PBr7 in Pnma; r2SCAN+rVV10; vibrational free energy F_vib at T = 50 K 23 meV per atom; vibrational free energy F_vib at T = 100 K 14 meV per atom; vibrational free energy F_vib at T = 200 K -17 meV per atom; vibrational free energy F_vib at T = 298 K -59 meV per atom; vibrational free energy F_vib at T = 600 K -231 meV per atom; vibrational free energy F_vib at T = 1000 K -519 meV per atom
HfZr3O8 in P-1; r²SCAN; vibrational free energy F_vib at T = 50 K 69 meV per atom; vibrational free energy F_vib at T = 100 K 68 meV per atom; vibrational free energy F_vib at T = 200 K 61 meV per atom; vibrational free energy F_vib at T = 298 K 47 meV per atom; vibrational free energy F_vib at T = 600 K -33 meV per atom; vibrational free energy F_vib at T = 1000 K -194 meV per atom